Calculated properties

## HfCuZn2 (space group Cmcm)
DFT (r2SCAN) results
optical absorption per unit volume of a small spherical particle in water between 400 and 700 nm: 18 μm²/μm³
optical absorption per unit volume of a small spherical particle in water between 700 and 1350 nm: 5.8 μm²/μm³

## ScGaIn2S6 (space group Pm)
DFT (r2SCAN) results
formation energy: -1.10 eV/atom

## Mn2FeCuN (space group P4/mmm)
r²SCAN+SOC results
magnetocrystalline anisotropy K: -1.05 MJ/m³
magnetic anisotropy energy (MAE): -0.13 meV per magnetic atom
spin-only magnetisation: 1.93 T

## TaO<sub>2</sub>(100)/t-HfO<sub>2</sub>(100) interface
r²SCAN+rVV10 results
d<sub>min</sub> (film–substrate): 1.87 Å
interface dipole potential step ΔV: 2.70 eV

## Pd<sub>6</sub>SnAs (space group P4/mmm, no. 123)
DFT (r2SCAN) results
mean Pd Bader volume: 15.6 Å³
mean Sn Bader volume: 15.4 Å³
mean As Bader volume: 15.6 Å³

## ScInW<sub>2</sub>O<sub>8</sub> (space group P-3m1, no. 164)
r²SCAN+SOC results
VB spin splitting: 0.00 meV
valence-band spin-splitting coefficient α: 0.00 eV Å
spin-splitting energy ΔE (CB): 0.00 meV
SOC-induced spin-splitting parameter α (conduction band): 0.00 eV Å

## ScZrCS (space group P-6m2, no. 187)
DFT (r2SCAN) results
scandium 3d density of states at the Fermi energy per eV per scandium atom: 0.58
zirconium 4d density of states at the Fermi energy per eV per zirconium atom: 1.02
carbon 2p density of states at the Fermi energy per eV per carbon atom: 0.12
sulfur 3p density of states at the Fermi energy per eV per sulfur atom: 0.072

## Al(100)/ThN(100) interface
r²SCAN+rVV10 results
ideal work of separation: 1.88 J m-2
d<sub>min</sub> (film–substrate): 2.01 Å
Φ(Al) − Φ(ThN): 1.85 eV

## Rb<sub>3</sub>Np<sub>2</sub>ZrSe<sub>6</sub> (space group C2/m, no. 12)
r²SCAN+rVV10 results
magnitude of the Np spin magnetic moment with spin-orbit coupling: 3.61 μ_B
magnitude of the Zr spin magnetic moment with spin-orbit coupling: 0.49 μ_B
total spin moment (SOC included): 8.75 μB per formula unit

## delafossite copper indium oxide (space group R-3m, no. 166), electrons as charge carriers
HSE06+SOC results
S (600 K, doping 1e+18 cm⁻³): -485 μV/K
S (600 K, doping 1e+19 cm⁻³): -289 μV/K
S (600 K, doping 1e+20 cm⁻³): -118 μV/K

## Tl<sub>3</sub>CeSb<sub>2</sub>Te<sub>6</sub> (space group C2/m, no. 12), 121Sb Mössbauer parameters
r²SCAN+rVV10 results
isomer shift at Sb nuclei (InSb standard): -6.77 mm/s
quadrupole coupling eQV_zz at the Sb site: 1.28 mm/s
Sb-site V<sub>zz</sub>: -2.93 ×10²¹ V/m²
Sb quadrupolar asymmetry parameter η<sub>Q</sub>: 0.23

## Ba<sub>2</sub>ZnBiP (space group P2<sub>1</sub>/m, no. 11)
r²SCAN+rVV10 results
single-crystal elastic constant C11: 44.9 GPa
single-crystal elastic constant C12: 17.2 GPa
single-crystal elastic constant C13: 21.4 GPa
single-crystal elastic constant C22: 78.6 GPa
single-crystal elastic constant C23: 22.5 GPa
single-crystal elastic constant C33: 53.0 GPa

## Zr2CoRhSb2 (space group Pm)
r²SCAN shifted to the HSE06 gap results
static refractive index n(0): 3.95
high-frequency dielectric constant: 15.6
real refractive index (589 nm): 5.23
optical anisotropy Δn in the long-wavelength limit: 0.015
refractive-index anisotropy at 589 nm: 0.065
photon energy at which the direct absorption coefficient reaches 1 μm⁻¹: 1.99 eV

## NbRhGe (space group Pnma, no. 62)
DFT (r2SCAN) results
mean Nb Bader volume: 14.3 Å³
mean Rh Bader volume: 16.9 Å³
mean Ge Bader volume: 14.9 Å³

## Ga<sub>4</sub>Al<sub>2</sub>AsP<sub>5</sub> (space group Cm, no. 8)
DFT (PBEsol) results
remark: doubtful
electron band mass: 0.33 m_e

## ScAlN<sub>2</sub>(010) [wurtzite (10-10)]/K<sub>2</sub>PdCl<sub>4</sub>(111) interface
r²SCAN+rVV10 results
ideal work of separation: 1.42 J m-2
d<sub>min</sub> (film–substrate): 2.02 Å
interface dipole potential step ΔV: -0.95 eV

## ZrV<sub>2</sub>C<sub>2</sub> (space group R-3m, no. 166)
DFT (PBEsol) results
compression modulus: 218 GPa

## Li<sub>3</sub>Ce<sub>3</sub>TiS<sub>8</sub> (space group R-3m, no. 166)
DFT (r2SCAN) results
current spin polarisation P: 99 %

## Y<sub>2</sub>NBi (space group P4/nmm, no. 129), -2% (110) biaxial strain
HSE12+SOC results
electronic density of states near the Fermi level (within about 0.2 eV): 0.028 states/eV per atom
E<sub>strained</sub> − E<sub>unstrained</sub>: 11.88 meV per atom
mean in-plane stress (negative in compression): -4.295 GPa

## Ge<sub>6</sub>S<sub>3</sub>Se<sub>2</sub>Te (space group Cm, no. 8), +1.2% (001) biaxial strain
PET-OMAD-S (machine-learned potential) results
cell volume per atom: 22.0 A^3/atom

## LiNbPtZn (space group F-43m)
PET-OMat-S (machine-learned potential) results
compression modulus: 143 GPa

## Ba<sub>6</sub>TeS<sub>4</sub> (space group Cmcm, no. 63), 300 K
r²SCAN+rVV10 results
3rd-order/2nd-order force ratio in percent for thermal displacements with classical statistics: 22
Γ<sub>4ph</sub> as a percentage of Γ<sub>total</sub> for heat-carrying phonons: 13
percentage of lattice thermal conductivity from wave-like tunnelling: 7

## La<sub>2</sub>CuSbS<sub>5</sub> (space group Ima2, no. 46)
DFT (r2SCAN) results
calculated derivative of the smallest direct gap with respect to ln V: 0.27 eV
inverse volume compressibility: 64.7 GPa

## T′-samarium cuprate, gap: own
Meep, on r²SCAN results
reticle-induced offset in best focus between two pitches: 14.9 nm
contrast for dense lines and spaces on the mask: 99.8 %